According to r2SCAN+rVV10, Cd2Pb2As3P in C2 (remark: the crystal is unstable) has a ΔE for Cd(s) release of -1.3 eV per Cd atom.